DFT results

Ta8Nb2CrMo in I4/mmm was studied in r²SCAN, where its conventional cell volume equals 415.2 Å³ and its number of atoms in the cell equals 24.